Simulation summary

crystal & symmetry & theory & result \\
\hline
ZrNBr & Pmmn & r2SCAN+D4 & unit cell volume 131.0 Å³; number of atoms in the cell 6 \\
tetragonal Cs$_{2}$LiInI$_{6}$ & P4/mmm, no. 123 & CHGNet 0.3.0 (machine-learned potential) & unit cell volume (Z = 1) 458.9 Å³ \\
Ag2GaBSSe3 & P1 & LDA & unit cell volume (Z = 1) 158.6 Å³ \\
Ag3Cd2 & Fdd2 & r²SCAN & unit cell volume 740.0 Å³; number of formula units Z 8 \\
NbNiGe & Pnma & PBEsol & unit cell volume (12 atoms) 167.1 Å³ \\
LaRhSn & P-62m & r²SCAN & unit cell volume (Z = 3) 207.4 Å³; volume per atom 23.04 Å³ \\
VTiK$_{5}$OF$_{12}$ & Cm & r²SCAN & unit cell volume 673.2 Å³; number of atoms in the cell 40 \\
TaNbCo & Fmmm & MACE-MPA-0 (machine-learned potential) & unit cell volume (24 atoms) 375.8 Å³ \\
rhombohedral PbHg$_{4}$S$_{4}$Se & R3m, no. 160 & optB88-vdW & unit cell volume (hexagonal axes, 30 atoms) 871.3 Å³; volume per atom 29.04 Å³ \\
Cs3Er2Br3Cl6 & P-3m1 & r2SCAN+rVV10 & unit cell volume 463.7 Å³; number of formula units Z 1 \\
Hg3Zn3Se3TeS2 & P31m & PBE & unit cell volume 319.0 Å³; number of atoms in the cell 12 \\
tetragonal Ta$_{5}$Mo & P4/mmm, no. 123 & PET-OMat-S (machine-learned potential) & unit cell volume (Z = 1) 106.7 Å³ \\